{"formula": "double perovskite Mn2CrSbO6", "xc": "r2SCAN+U", "Mn-projected mean phonon frequency [cm-1]": 184, "Cr-projected mean phonon frequency [cm-1]": 306, "Sb-projected mean phonon frequency [cm-1]": 244, "O-projected mean phonon frequency [cm-1]": 440}
{"formula": "monoclinic Mg2Pt2Al3", "sg": "#12", "xc": "r2SCAN meta-GGA", "nearest-neighbour bond length d(Pt–Al) [Å]": 2.50, "nearest-neighbour bond length d(Mg–Pt) [Å]": 2.70}
{"formula": "TiAg2", "sg": "P4/nmm", "xc": "HSE06 hybrid DFT", "remark": "doubtful: it includes the strain energy of another functional's geometry", "enthalpy of formation [eV atom⁻¹]": -0.02}
{"formula": "tetragonal RbInTe2", "sg": "#140", "xc": "r2SCAN+rVV10", "Rb 4p PDOS per atom integrated over occupied states": 6.0, "normalized first moment of the occupied Rb 4p projected density of states about the VBM [eV]": -10.92, "In 5s PDOS per atom integrated over occupied states": 1.1, "normalized first moment of the occupied In 5s projected density of states about the VBM [eV]": -5.33, "In 5p PDOS per atom integrated over occupied states": 1.7, "Te 5s PDOS per atom integrated over occupied states": 1.7}